With HSE06+SOC, we obtain for electron transport in magnesium methanide in Fm$\bar{3}$m a thermoelectric power (TEP) at 300 K with doping of 1e+18 per cubic centimetre of -422 uV/K, a thermoelectric power (TEP) at 300 K with doping of 1e+19 per cubic centimetre of -230 uV/K and a thermoelectric power (TEP) at 300 K with doping of 1e+20 per cubic centimetre of -78 uV/K.

Calculations on valence-band holes in Ga$_{2}$SnO$_{4}$ in Ama2 with HSE06+SOC yield a thermoelectric power (TEP) at 300 K with doping of 1e+18 per cubic centimetre of 725 uV/K, a thermoelectric power (TEP) at 300 K with doping of 1e+19 per cubic centimetre of 526 uV/K, a thermoelectric power (TEP) at 300 K with doping of 1e+20 per cubic centimetre of 328 uV/K and a thermoelectric power (TEP) at 300 K with doping of 1e+21 per cubic centimetre of 134 uV/K.

With r2SCAN+SOC, we obtain for electron transport in Te$_{2}$Se in R3m (remark: The undoped crystal's own electrons and holes change the coefficient by 10 μV/K or more up to 10¹⁹ per cm³ at 600 K and up to 10²⁰ at 900 K, and the second set's often at heavier doping and lower temperature too. Those values hang on the gap, and on giving electrons and holes the same relaxation time. r2SCAN usually makes a gap too narrow. HSE06 gives these bands a gap of 0.41 eV) a thermoelectric power (TEP) at 300 K with doping of 1e+18 per cubic centimetre of -301 uV/K, a thermoelectric power (TEP) at 300 K with doping of 1e+19 per cubic centimetre of -139 uV/K, a thermoelectric power (TEP) at 300 K with doping of 1e+20 per cubic centimetre of -107 uV/K and a thermoelectric power (TEP) at 300 K with doping of 1e+21 per cubic centimetre of -23 uV/K.

With HSE06+SOC, we obtain for electron transport in Ba$_{2}$TiS$_{4}$ in Pnma a thermoelectric power (TEP) at 300 K with doping of 1e+18 per cubic centimetre of -456 uV/K, a thermoelectric power (TEP) at 300 K with doping of 1e+19 per cubic centimetre of -263 uV/K, a thermoelectric power (TEP) at 300 K with doping of 1e+20 per cubic centimetre of -103 uV/K and a thermoelectric power (TEP) at 300 K with doping of 1e+21 per cubic centimetre of -47 uV/K.

With HSE06+SOC, we obtain for electron transport in BaHf(PO$_{4}$)$_{2}$ in C2/m a thermoelectric power (TEP) at 300 K with doping of 1e+18 per cubic centimetre of -544 uV/K, a thermoelectric power (TEP) at 300 K with doping of 1e+19 per cubic centimetre of -349 uV/K, a thermoelectric power (TEP) at 300 K with doping of 1e+20 per cubic centimetre of -180 uV/K and a thermoelectric power (TEP) at 300 K with doping of 1e+21 per cubic centimetre of -75 uV/K.

Calculations on electron transport in Ba$_{2}$Ge in Pnma with r2SCAN+SOC (remark: The undoped crystal's own electrons and holes change the coefficient by 10 μV/K or more up to 10¹⁸ per cm³ at 300 K, up to 10¹⁹ at 600 K and up to 10²⁰ at 900 K, and the second set's often at heavier doping and lower temperature too. Those values hang on the gap, and on giving electrons and holes the same relaxation time. r2SCAN usually makes a gap too narrow. HSE06 gives these bands a gap of 0.33 eV) yield a thermoelectric power (TEP) at 300 K with doping of 1e+18 per cubic centimetre of -318 uV/K, a thermoelectric power (TEP) at 300 K with doping of 1e+19 per cubic centimetre of -170 uV/K and a thermoelectric power (TEP) at 300 K with doping of 1e+20 per cubic centimetre of -59 uV/K.

With r2SCAN+SOC, we obtain for electron transport in BaHgSn in P6$_{3}$/mmc (remark: The undoped crystal's own electrons and holes change the coefficient by 10 μV/K or more up to 10²⁰ per cm³ at 300 K, up to 10²⁰ at 600 K and up to 10²¹ at 900 K, and the second set's often at heavier doping and lower temperature too. Those values hang on the overlap, and on giving electrons and holes the same relaxation time. r2SCAN can close a real gap) a thermoelectric power (TEP) at 300 K with doping of 1e+18 per cubic centimetre of 0 uV/K, a thermoelectric power (TEP) at 300 K with doping of 1e+19 per cubic centimetre of -1 uV/K, a thermoelectric power (TEP) at 300 K with doping of 1e+20 per cubic centimetre of -17 uV/K and a thermoelectric power (TEP) at 300 K with doping of 1e+21 per cubic centimetre of -52 uV/K.

With HSE06+SOC, we obtain for electrons in SnB2O3F2 in P31m a thermoelectric power (TEP) at 300 K with doping of 1e+18 per cubic centimetre of -611 uV/K, a thermoelectric power (TEP) at 300 K with doping of 1e+19 per cubic centimetre of -414 uV/K, a thermoelectric power (TEP) at 300 K with doping of 1e+20 per cubic centimetre of -223 uV/K and a thermoelectric power (TEP) at 300 K with doping of 1e+21 per cubic centimetre of -77 uV/K.

With r2SCAN+SOC, we obtain for electron transport in MgZnTe$_{2}$ in I$\bar{4}$2d a thermoelectric power (TEP) at 300 K with doping of 1e+18 per cubic centimetre of -264 uV/K, a thermoelectric power (TEP) at 300 K with doping of 1e+19 per cubic centimetre of -100 uV/K and a thermoelectric power (TEP) at 300 K with doping of 1e+20 per cubic centimetre of -49 uV/K.

Calculations on electrons in NaAu(SO4)2 in P21/c with HSE06+SOC (remark: The electrons are so heavy that they may hop rather than move in bands, which the calculation assumes) yield a thermoelectric power (TEP) at 300 K with doping of 1e+18 per cubic centimetre of -838 uV/K, a thermoelectric power (TEP) at 300 K with doping of 1e+19 per cubic centimetre of -639 uV/K, a thermoelectric power (TEP) at 300 K with doping of 1e+20 per cubic centimetre of -440 uV/K and a thermoelectric power (TEP) at 300 K with doping of 1e+21 per cubic centimetre of -238 uV/K.

Calculations on holes in LaScMoO6 in P312 with r2SCAN+SOC yield a thermoelectric power (TEP) at 300 K with doping of 1e+18 per cubic centimetre of 714 uV/K, a thermoelectric power (TEP) at 300 K with doping of 1e+19 per cubic centimetre of 516 uV/K, a thermoelectric power (TEP) at 300 K with doping of 1e+20 per cubic centimetre of 319 uV/K and a thermoelectric power (TEP) at 300 K with doping of 1e+21 per cubic centimetre of 131 uV/K.

Calculations on electron transport in LaYCu$_{2}$O$_{2}$Se$_{2}$ in P4mm with HSE06+SOC yield a thermoelectric power (TEP) at 300 K with doping of 1e+18 per cubic centimetre of -344 uV/K, a thermoelectric power (TEP) at 300 K with doping of 1e+19 per cubic centimetre of -161 uV/K and a thermoelectric power (TEP) at 300 K with doping of 1e+20 per cubic centimetre of -54 uV/K.

Calculations on valence-band holes in calcite-type indium(III) borate with HSE06+SOC yield a thermoelectric power (TEP) at 300 K with doping of 1e+18 per cubic centimetre of 724 uV/K, a thermoelectric power (TEP) at 300 K with doping of 1e+19 per cubic centimetre of 526 uV/K, a thermoelectric power (TEP) at 300 K with doping of 1e+20 per cubic centimetre of 330 uV/K and a thermoelectric power (TEP) at 300 K with doping of 1e+21 per cubic centimetre of 151 uV/K.

Calculations on holes in Ba3Sn2 in P43212 with r2SCAN+SOC (remark: The undoped crystal's own electrons and holes change the coefficient by 10 μV/K or more up to 10¹⁹ per cm³ at 600 K and up to 10²⁰ at 900 K, and the second set's often at heavier doping and lower temperature too. Those values, of which some even have their sign reversed, hang on the gap, and on giving electrons and holes the same relaxation time. r2SCAN usually makes a gap too narrow. HSE06 gives these bands a gap of 0.71 eV) yield a thermoelectric power (TEP) at 300 K with doping of 1e+18 per cubic centimetre of 660 uV/K, a thermoelectric power (TEP) at 300 K with doping of 1e+19 per cubic centimetre of 462 uV/K, a thermoelectric power (TEP) at 300 K with doping of 1e+20 per cubic centimetre of 266 uV/K and a thermoelectric power (TEP) at 300 K with doping of 1e+21 per cubic centimetre of 82 uV/K.

Calculations on valence-band holes in cadmium(II) telluride in P6$_{4}$22 with r2SCAN+SOC (remark: The undoped crystal's own electrons and holes change the coefficient by 10 μV/K or more up to 10¹⁹ per cm³ at 900 K, and the second set's often at heavier doping and lower temperature too. Those values hang on the gap, and on giving electrons and holes the same relaxation time. r2SCAN usually makes a gap too narrow. HSE06 gives these bands a gap of 0.81 eV) yield a thermoelectric power (TEP) at 300 K with doping of 1e+18 per cubic centimetre of 478 uV/K, a thermoelectric power (TEP) at 300 K with doping of 1e+19 per cubic centimetre of 286 uV/K, a thermoelectric power (TEP) at 300 K with doping of 1e+20 per cubic centimetre of 108 uV/K and a thermoelectric power (TEP) at 300 K with doping of 1e+21 per cubic centimetre of 19 uV/K.

With r2SCAN+SOC, we obtain for valence-band holes in CaPd$_{3}$Ti$_{4}$O$_{12}$ in Im$\bar{3}$ (remark: The undoped crystal's own electrons and holes change the coefficient by 10 μV/K or more up to 10¹⁹ per cm³ at 600 K and up to 10²⁰ at 900 K, and the second set's often at heavier doping and lower temperature too. Those values, of which some even have their sign reversed, hang on the gap, and on giving electrons and holes the same relaxation time. r2SCAN usually makes a gap too narrow. HSE06 gives these bands a gap of 2.12 eV; The holes are so heavy that they may hop rather than move in bands, which the calculation assumes) a thermoelectric power (TEP) at 300 K with doping of 1e+18 per cubic centimetre of 762 uV/K, a thermoelectric power (TEP) at 300 K with doping of 1e+19 per cubic centimetre of 564 uV/K, a thermoelectric power (TEP) at 300 K with doping of 1e+20 per cubic centimetre of 366 uV/K and a thermoelectric power (TEP) at 300 K with doping of 1e+21 per cubic centimetre of 173 uV/K.

Calculations on valence-band holes in RbNa$_{2}$BO$_{3}$ in Pmmn with HSE06+SOC yield a thermoelectric power (TEP) at 300 K with doping of 1e+18 per cubic centimetre of 649 uV/K, a thermoelectric power (TEP) at 300 K with doping of 1e+19 per cubic centimetre of 451 uV/K, a thermoelectric power (TEP) at 300 K with doping of 1e+20 per cubic centimetre of 258 uV/K and a thermoelectric power (TEP) at 300 K with doping of 1e+21 per cubic centimetre of 102 uV/K.

With HSE06+SOC, we obtain for valence-band holes in dizinc titanate in Fd$\bar{3}$m a thermoelectric power (TEP) at 300 K with doping of 1e+18 per cubic centimetre of 642 uV/K, a thermoelectric power (TEP) at 300 K with doping of 1e+19 per cubic centimetre of 444 uV/K, a thermoelectric power (TEP) at 300 K with doping of 1e+20 per cubic centimetre of 252 uV/K and a thermoelectric power (TEP) at 300 K with doping of 1e+21 per cubic centimetre of 98 uV/K.

With r2SCAN+SOC, we obtain for holes in AuSr2N in #63 (remark: The undoped crystal's own electrons and holes change the coefficient by 10 μV/K or more up to 10²⁰ per cm³ at 300 K, up to 10²⁰ at 600 K and up to 10²¹ at 900 K, and the second set's often at heavier doping and lower temperature too. Those values, of which some even have their sign reversed, hang on the gap, and on giving electrons and holes the same relaxation time. r2SCAN can close a real gap) a thermoelectric power (TEP) at 300 K with doping of 1e+18 per cubic centimetre of -36 uV/K, a thermoelectric power (TEP) at 300 K with doping of 1e+19 per cubic centimetre of -8 uV/K and a thermoelectric power (TEP) at 300 K with doping of 1e+20 per cubic centimetre of 122 uV/K.

Calculations on electron transport in ZnScGaO$_{4}$ in R3m with HSE06+SOC yield a thermoelectric power (TEP) at 300 K with doping of 1e+18 per cubic centimetre of -366 uV/K, a thermoelectric power (TEP) at 300 K with doping of 1e+19 per cubic centimetre of -179 uV/K and a thermoelectric power (TEP) at 300 K with doping of 1e+20 per cubic centimetre of -53 uV/K.

Calculations on electron transport in gallium monosulfide in R$\bar{3}$m with HSE06+SOC yield a thermoelectric power (TEP) at 300 K with doping of 1e+18 per cubic centimetre of -538 uV/K, a thermoelectric power (TEP) at 300 K with doping of 1e+19 per cubic centimetre of -341 uV/K, a thermoelectric power (TEP) at 300 K with doping of 1e+20 per cubic centimetre of -157 uV/K and a thermoelectric power (TEP) at 300 K with doping of 1e+21 per cubic centimetre of -46 uV/K.

Calculations on valence-band holes in Ge$_{2}$TeS in P2$_{1}$/m with HSE06+SOC yield a thermoelectric power (TEP) at 300 K with doping of 1e+18 per cubic centimetre of 391 uV/K, a thermoelectric power (TEP) at 300 K with doping of 1e+19 per cubic centimetre of 220 uV/K, a thermoelectric power (TEP) at 300 K with doping of 1e+20 per cubic centimetre of 150 uV/K and a thermoelectric power (TEP) at 300 K with doping of 1e+21 per cubic centimetre of 56 uV/K.

With r2SCAN+SOC, we obtain for electron transport in In$_{2}$SiF$_{6}$ in Fmmm a thermoelectric power (TEP) at 300 K with doping of 1e+18 per cubic centimetre of -521 uV/K, a thermoelectric power (TEP) at 300 K with doping of 1e+19 per cubic centimetre of -325 uV/K, a thermoelectric power (TEP) at 300 K with doping of 1e+20 per cubic centimetre of -147 uV/K and a thermoelectric power (TEP) at 300 K with doping of 1e+21 per cubic centimetre of -39 uV/K.

Calculations on electron transport in SrMg$_{2}$Ga$_{2}$N$_{4}$ in Cm with r2SCAN+SOC yield a thermoelectric power (TEP) at 300 K with doping of 1e+18 per cubic centimetre of -303 uV/K, a thermoelectric power (TEP) at 300 K with doping of 1e+19 per cubic centimetre of -128 uV/K and a thermoelectric power (TEP) at 300 K with doping of 1e+20 per cubic centimetre of -34 uV/K.